DFT results

Al20 Cr2 U1(1 1 0) surface (Fd-3m), outermost layer a half-occupied layer of CrAl, subsurface 2 Al by r²SCAN => E_surf 1.2 J/m²
layered perovskite Ca3Ti2O7, Al_Ti defect by r²SCAN with HSE06 band edges => emission FWHM at 300 K for electron capture in charge state 0 0.69 eV
Au1 Mn1 Pd1 (Cm) by r²SCAN + spin-orbit coupling => orbital magnetic moment of palladium with spins along [301] 0.005 μ_B, orbital magnetic moment of gold with spins along [301] 0.009 μ_B, μ_orb of Pd (spins ∥ b) 0.004 μ_B, μ_orb of Au (spins ∥ b) 0.009 μ_B
Al4 Cd1 O8 Zn1 (F-43m), at 8 GPa by r²SCAN => lattice constant a 8.145 Å, D_calc 5.086 g/cc, average nearest-neighbor distance 1.914 Å, mean bond length between the Cd site and its 4 nearest neighbours 2.047 Å
K2HfWO6 (Fm-3m) by PBEsol (remark: without LO-TO splitting) => highest-frequency Γ mode without LO–TO splitting 907 cm-1
Al2 O3 (Cm) by r²SCAN => high-frequency relative permittivity 2.85, min ω_opt(Γ) 48 cm-1, maximum phonon frequency ω_max at Γ (with NAC) 994 cm-1 [observed: Al2 O3 (phase not stated): electronic permittivity = 3.1 (square of refractive index)]
Te1 Y1 (P63/mmc) by r²SCAN+rVV10 => volume-normalised absorption cross-section of a small spherical particle in water over 400–700 nm 32 μm²/μm³, volume-normalised absorption cross-section of a small spherical particle in water over 700–1350 nm 8.0 μm²/μm³
Al3B4 (R-3m) by LDA => D_calc 3.12 g/cc, energy above the convex hull of competing phases 31 meV per atom, density of states at the Fermi energy 0.16 per eV per atom
Co1 Ni5 Pt2 (I4/mmm) by PBEsol => volume 12 Å3/atom
Mg1 Mn1 O4 Si1 (Imma) by r²SCAN => incompressibility 169 GPa
Co2 Ni5 Pt2 (C2/m) by r²SCAN => Co–Ni nearest-neighbor distance 2.44 Å, closest Ni–Ni contact distance 2.48 Å, Ni–Pt nearest-neighbor distance 2.53 Å
Si1 Te2 (Ibam) by diffusion Monte Carlo on cohesion (with LDA's fixed nodes, against r²SCAN) => DMC correction to the cohesive energy 0.13 eV atom⁻¹
InP (110) covered by TaN by r²SCAN with HSE06 band edges (remark: this method failed a lab check: a barrier's change between two contacts on one III–V crystal; this method failed a lab check: a barrier's change between two nitrides or other such compounds on Si or Ge) => electron barrier height 0.289 eV, hole barrier height 1.05 eV
C5H5Cs (Pnma) by r²SCAN+rVV10 => elastic shear modulus 4.1 GPa, Young modulus 11.1 GPa, Poisson's ratio 0.36, D_calc 2.45 g/cc, inverse volume compressibility 12.6 GPa, Ranganathan–Ostoja-Starzewski anisotropy index 5.4
Ca1 Mg1 Pd1 (P-62m) by r²SCAN => DOS at E_F 0.35 per eV per atom
K3 Na1 Se8 Sn3 (P4/nbm), on the r2SCAN+rVV10 structure by HSE06 => calculated energy band gap 2.4 eV [observed: K3 Na1 Se8 Sn3 (tetragonal): band gap = 2.2 eV]
Ge1 Hf3 O8 (P2/m) by HSE06+BSE => binding energy of the lowest Q = 0 exciton 0.516 eV, refractive index at 589 nm including excitonic effects 2.086
terbium iron garnet (Tb3Fe5O12) by HSE06 (remark: 4f levels left out) => calculated energy band gap 3.2 eV
Ni1 Pd2 (I4/mmm), +3% uniaxial strain along [001], other dimensions held by EAM (force field) => E(ε) − E(0) 7.439 meV per atom, uniaxial stress σ (positive in tension) 5.718 GPa
As1 La4 N1 Se2 (P2/m) by r²SCAN+rVV10 => interband part of Im ε(ω) at a photon energy of 3 eV 4.6, interband part of Im ε(ω) at a photon energy of 5 eV 7.1
HfZr2Cu (P4/mmm) by r²SCAN => Zr–Cu nearest-neighbor distance 2.86 Å, Hf–Zr nearest-neighbor distance 3.15 Å
Ag8 B8 C31 N32 Os1 (P1) by r²SCAN => net magnetization 0.0 μ_B/atom
Cd2 Mn1 Se3 (Cc) by r²SCAN+rVV10 => energy above the ground-state hull 12 meV per atom, E_coh per atom 3.15 eV atom⁻¹, D_calc 5.28 g/cc
Ni8 P2 Zn1 (P-1) by r²SCAN => worst-axis resistivity scaling figure of merit ρ_0 × λ 18.5 ×10⁻¹⁶ Ω m²
Ba3 K4 O8 Pa1 (C2/m) by r²SCAN shifted to the HSE06 gap => refractive index in the long-wavelength limit 2.11, high-frequency relative permittivity 4.47, long-wavelength Δn 0.790, refractive-index anisotropy at 589 nm 0.618, lowest photon energy with direct absorption coefficient α_dir ≥ 1 μm⁻¹ 1.30 eV, calculated onset energy in excess of the band gap E_g 0.05 eV
Co1 Ni7 (Fm-3m) by r²SCAN => d ln μ/d ln V of the magnetic moment μ 0.48, inverse volume compressibility 217 GPa
Ag3 I8 Np1 (R-3m) by r²SCAN+rVV10 => calculated band-gap energy (incl. SOC) 0.00 eV
Al1 As4 Ga1 In2 (P3m1) by WC => volume 26 Å3/atom
Cd1 Ge2 Mg1 O4 (Pmm2) by TASK => strong-absorption onset (α = 10 μm⁻¹) 2.221 eV, R(589 nm) 20.90 %, optical constant n at 589 nm 2.626, 589 nm extinction coefficient 0.363, optical constant n at 193 nm 1.611, 193 nm extinction coefficient 1.018
thiourea (CH4N2S) (Pnma), at 3 GPa by rVV10 => calculated minimum direct band gap 2.995 eV
Mg8Pt4Pd2LiZn (P2/m) by BEEF-vdW => volume 17 Å3/atom
Al1 Cl4 N1 S2 (Pnma) by r²SCAN+rVV10 => electron occupation of the 3p subshell per chlorine atom 5.5, occupied Cl 3p band centre relative to the VBM -1.41 eV